[HSE06] KAgSe (P4/nmm): total magnetic moment = 0.00 μB/formula unit
[r2SCAN] KNaTa2O6 (R-3): total magnetic moment per formula unit = 0.00 μB
[r2SCAN] TmMgAg2Al2 (C2221) (remark: 4f moments left out): magnetic moment per formula unit = 0.00 μB
[HSE06] MnPtBi2O8 (Cmmm) (remark: other calculations of this phase find no net moment): magnetic moment = 3.64 μB/formula unit
[r2SCAN] LiCdZn (Pnma): total magnetic moment per formula unit = 0.00 μB
[r2SCAN] AgMgCr2O8 (C2/m): magnetic moment = 0.00 μB per formula unit
[r2SCAN] WRu5Si4 (P4/mmm): total magnetic moment = 0.00 μB per formula unit
[PBE] WCrRuB2 (Pnnm): magnetic moment = 0.44 μB/formula unit
[r2SCAN] BaSrMn2O6 (P-6m2) (remark: not the ground state): net magnetic moment = 6.00 μB per formula unit
[r2SCAN+rVV10] ZnP2 (zinc diphosphide) (C2/c): magnetic moment = 0.00 μB/formula unit
[r2SCAN] Mn2Pd8As (Immm): net moment per formula unit = 0.00 μB
[PBEsol] La2FeIr4Ge3 (P-4m2) (remark: not the ground state): magnetic moment = 2.41 μB/formula unit
[r2SCAN] CuZn3Ti4N8 (P1): magnetic moment = 0.00 μB per formula unit
[r2SCAN] Ce2AcUS8 (Pmmm): magnetic moment per formula unit = 0.00 μB
[r2SCAN+rVV10] MoBr2F (Immm): magnetic moment = 3.0 μB/formula unit
[r2SCAN] Ba2Ir3O9 (I23): total magnetic moment per formula unit = 0.00 μB
[r2SCAN] LaRuAuP2 (P4/nmm): magnetic moment = 0.00 μB/formula unit
[r2SCAN+SOC] HfMn2Sb2 (I4/mmm) (remark: another spin order may be lower): total spin moment per formula unit = 7.10 μB
[r2SCAN] Hf4Ni4Ga2SbAs (Pm): net moment = 0.00 μB per formula unit
[r2SCAN] YTa2N4 (Pnma): net magnetic moment per formula unit = 0.00 μB
[r2SCAN] Na2Zn2TeO6 (C222_1): net magnetic moment = 0.00 μB per formula unit
[r2SCAN] TlCuTa2Se4 (R3m): total spin moment = 0.00 μB/formula unit
[r2SCAN+rVV10] ReIrPt (Pnma): total magnetic moment = 0.00 μB per formula unit
[r2SCAN] MnCoGe2 (P21): magnetic moment = 0.00 μB per formula unit
[PBE+U] Cs5Mn3O6 (I-42d) (remark: another spin order may be lower): net magnetic moment = 14.0 μB per formula unit
[HSE06] Co2Al2SiGe (Imma) (remark: another spin order may be lower): total spin moment = 1.27 μB/formula unit
[r2SCAN] SmZnTl (P6_3/mmc) (remark: 4f moments left out): net moment = 0.00 μB per formula unit
[r2SCAN+rVV10] Na2TlGdCl6 (R-3) (remark: the magnetic order is undecided): net moment = 7.0 μB/formula unit
[LDA (VWN)] FePd3 (P4/mmm): magnetic moment per formula unit = 0.00 μB
[r2SCAN] La3Hf4N3 (P-3) (remark: the magnetic order is undecided): net magnetic moment = 0.2 μB/formula unit
[revPBE] L10 PtMn: net moment = 0.00 μB/formula unit
[r2SCAN] Cu2Te3 (Pmma): magnetic moment = 0.00 μB/formula unit